orthorhombic magnesium tin oxide Mg3Sn2O7 (Cmc2_1) was studied in r²SCAN, where its maximum electronic contribution to the Pockels coefficient equals 0.48 pm/V.